First-principles data

Task: estimate the DFT (r2SCAN) result for Cs₂SnF₄ (space group I4/mmm).
Answer: magnetic moment 0.00 μB per formula unit